HSE06 + spin-orbit coupling predicts that Sr3BiN [Pm-3m] has an undoped thermopower S at 300 K with relaxation time inversely proportional to the DOS of 629 μV/K, an undoped thermopower S at 600 K with relaxation time inversely proportional to the DOS of 330 μV/K and an undoped thermopower S at 900 K with relaxation time inversely proportional to the DOS of 211 μV/K.
r2SCAN + spin-orbit coupling predicts that CdSiAsP [I212121] has an undoped thermopower S at 900 K with relaxation time inversely proportional to the DOS of -532 μV/K.
r2SCAN + spin-orbit coupling predicts that C4H6ClCuN10 [P2/c] (remark: The undoped crystal's own electrons and holes change the coefficient by 10 μV/K or more up to 10¹⁸ per cm³ at 300 K, up to 10²⁰ at 600 K and up to 10²⁰ at 900 K, and the second set's often at heavier doping and lower temperature too. Those values hang on the gap, and on giving electrons and holes the same relaxation time. r2SCAN usually makes a gap too narrow. HSE06 gives these bands a gap of 1.34 eV; The holes are so heavy that they may hop rather than move in bands, which the calculation assumes) has an undoped thermopower S at 300 K with relaxation time inversely proportional to the DOS of 268 μV/K, an undoped thermopower S at 600 K with relaxation time inversely proportional to the DOS of 305 μV/K and an undoped thermopower S at 900 K with relaxation time inversely proportional to the DOS of 237 μV/K.
HSE06 + spin-orbit coupling gives HgCd2Te3 [Cmc21] an undoped thermopower S at 600 K with relaxation time inversely proportional to the DOS of -637 μV/K and an undoped thermopower S at 900 K with relaxation time inversely proportional to the DOS of -421 μV/K.
r2SCAN + spin-orbit coupling predicts that ordered Hg0.2Cd0.8Te [R3m] (remark: The undoped crystal's own electrons and holes change the coefficient by 10 μV/K or more up to 10¹⁸ per cm³ at 600 K and up to 10¹⁹ at 900 K, and the second set's often at heavier doping and lower temperature too. Those values, of which some even have their sign reversed, hang on the gap, and on giving electrons and holes the same relaxation time. r2SCAN usually makes a gap too narrow. HSE06 gives these bands a gap of 0.75 eV) has an undoped thermopower S at 300 K with relaxation time inversely proportional to the DOS of -666 μV/K, an undoped thermopower S at 600 K with relaxation time inversely proportional to the DOS of -328 μV/K and an undoped thermopower S at 900 K with relaxation time inversely proportional to the DOS of -217 μV/K.
HSE06 + spin-orbit coupling predicts that TaTe4 [P4/mcc] has an undoped thermopower S at 300 K with relaxation time inversely proportional to the DOS of 5 μV/K, an undoped thermopower S at 600 K with relaxation time inversely proportional to the DOS of 6 μV/K and an undoped thermopower S at 900 K with relaxation time inversely proportional to the DOS of 7 μV/K.
r2SCAN + spin-orbit coupling gives neodymium oxytelluride [I4/mmm] an undoped thermopower S at 900 K with relaxation time inversely proportional to the DOS of 687 μV/K.
r2SCAN + spin-orbit coupling gives SnS2 [Fd-3m] an undoped thermopower S at 900 K with relaxation time inversely proportional to the DOS of -845 μV/K.
HSE06 + spin-orbit coupling predicts that half-Heusler HfRhSb has an undoped thermopower S at 900 K with relaxation time inversely proportional to the DOS of 606 μV/K.
r2SCAN + spin-orbit coupling predicts that LiYGa4 [P-6m2] (remark: The undoped crystal's own electrons and holes change the coefficient by 10 μV/K or more up to 10²⁰ per cm³ at 300 K, up to 10²⁰ at 600 K and up to 10²⁰ at 900 K, and the second set's often at heavier doping and lower temperature too. Those values, of which some even have their sign reversed, hang on the overlap, and on giving electrons and holes the same relaxation time. r2SCAN can close a real gap. HSE06 gives these bands no gap) has an undoped thermopower S at 300 K with relaxation time inversely proportional to the DOS of 2 μV/K, an undoped thermopower S at 600 K with relaxation time inversely proportional to the DOS of 17 μV/K and an undoped thermopower S at 900 K with relaxation time inversely proportional to the DOS of 31 μV/K.
r2SCAN + spin-orbit coupling predicts that SrCu2F8 [I422] (remark: The holes are so heavy that they may hop rather than move in bands, which the calculation assumes) has an undoped thermopower S at 900 K with relaxation time inversely proportional to the DOS of -220 μV/K.
r2SCAN + spin-orbit coupling gives CeMg2Si2-type BaPd2As2 (remark: The undoped crystal's own electrons and holes change the coefficient by 10 μV/K or more up to 10²¹ per cm³ at 300 K, up to 10²¹ at 600 K and up to 10²¹ at 900 K, and the second set's often at heavier doping and lower temperature too. Those values, of which some even have their sign reversed, hang on the overlap, and on giving electrons and holes the same relaxation time. r2SCAN can close a real gap) an undoped thermopower S at 300 K with relaxation time inversely proportional to the DOS of -23 μV/K, an undoped thermopower S at 600 K with relaxation time inversely proportional to the DOS of -37 μV/K and an undoped thermopower S at 900 K with relaxation time inversely proportional to the DOS of -45 μV/K.
r2SCAN + spin-orbit coupling predicts that TlBSe3 [Cc] (remark: The undoped crystal's own electrons and holes change the coefficient by 10 μV/K or more up to 10¹⁸ per cm³ at 900 K, and the second set's often at heavier doping and lower temperature too. Those values hang on the gap, and on giving electrons and holes the same relaxation time. r2SCAN usually makes a gap too narrow. HSE06 gives these bands a gap of 1.56 eV) has an undoped thermopower S at 600 K with relaxation time inversely proportional to the DOS of -758 μV/K and an undoped thermopower S at 900 K with relaxation time inversely proportional to the DOS of -483 μV/K.
r2SCAN + spin-orbit coupling gives CdZnGe2P4 [I-4] an undoped thermopower S at 900 K with relaxation time inversely proportional to the DOS of -553 μV/K.
r2SCAN + spin-orbit coupling predicts that thallous thiocarbonate [C2/c] has an undoped thermopower S at 900 K with relaxation time inversely proportional to the DOS of -663 μV/K.